Calculated properties

Co1 Mo3 (P4/mmm) / EAM (force field) / cell volume 59.54 Å³ / number of atoms in the cell 4
Ga1 Sn1 Ti4 (P6̄m2) / optB88-vdW / cell volume (Z = 1) 104.3 Å³ / volume per atom 17.39 Å³